crystal  symmetry  case  method  atomic volume [Å3/atom]
triclinic Li4Ni3Pd3Nb2O16  P1  -  r2SCAN+U  10.9
monoclinic Sr5InSe6  C2/m  -  r2SCAN+rVV10  29.7
trigonal Ga8ON7  P3m1  -  r2SCAN meta-GGA  11.7
cubic Cs2LiAlCl6  Fm-3m  ε_biax = +0.75% in the (111) plane  HSE06 hybrid DFT  26.5